| Crystal | Space group | Method | Result |
|---|---|---|---|
| Mn2Ru3Al | Cmmm | r2SCAN | E_hull 23 meV atom⁻¹; E_coh 5.17 eV atom⁻¹; DOS at the Fermi level 0.64 per eV per atom; unenhanced Sommerfeld coefficient γ 9.06 mJ/(mol K²); density 9.15 g/cm3 |
| Y2Zr4Al3N3 | C2/c | r2SCAN | E_hull 31 meV atom⁻¹; E_coh 5.91 eV atom⁻¹; DOS at the Fermi level 0.37 per eV per atom; unenhanced Sommerfeld coefficient γ 10.6 mJ/(mol K²); density 5.31 g/cm3 |
| YMoN2 | Pnma | r2SCAN | E_hull 0.0 meV atom⁻¹; E_coh 6.14 eV atom⁻¹; DOS at the Fermi level 0.08 per eV per atom; unenhanced Sommerfeld coefficient γ 0.72 mJ/(mol K²); density 7.37 g/cm3 |
| Mg3Ni2Ge | Fd-3m | r2SCAN | E_hull 0.0 meV atom⁻¹; E_coh 3.35 eV atom⁻¹; DOS at the Fermi level 0.49 per eV per atom; unenhanced Sommerfeld coefficient γ 6.96 mJ/(mol K²); density 4.74 g/cm3 |
| Sr2AgSn5 | I4mm | r2SCAN | E_hull 105 meV atom⁻¹; E_coh 3.20 eV atom⁻¹; DOS at the Fermi level 0.49 per eV per atom; unenhanced Sommerfeld coefficient γ 9.28 mJ/(mol K²); density 6.11 g/cm3; formation energy E_f calculated with spin–orbit coupling (SOC) -0.355 eV atom⁻¹ |
| MgPd6Bi | P4/mmm | r2SCAN | E_hull 0.0 meV atom⁻¹; E_coh 3.95 eV atom⁻¹; DOS at the Fermi level 0.52 per eV per atom; unenhanced Sommerfeld coefficient γ 9.84 mJ/(mol K²); density 11.18 g/cm3; formation energy E_f calculated with spin–orbit coupling (SOC) -0.341 eV atom⁻¹ |
| TaNi3S4 | P-43m | r2SCAN | E_hull 104 meV atom⁻¹; E_coh 4.86 eV atom⁻¹; DOS at the Fermi level 0.32 per eV per atom; unenhanced Sommerfeld coefficient γ 6.08 mJ/(mol K²); density 5.27 g/cm3; formation energy E_f calculated with spin–orbit coupling (SOC) -0.638 eV atom⁻¹ |
| SrRuIr2Ga4 | R-3m | r2SCAN | E_hull 68 meV atom⁻¹; E_coh 4.73 eV atom⁻¹; DOS at the Fermi level 0.38 per eV per atom; unenhanced Sommerfeld coefficient γ 7.12 mJ/(mol K²); density 10.01 g/cm3; formation energy E_f calculated with spin–orbit coupling (SOC) -0.509 eV atom⁻¹ |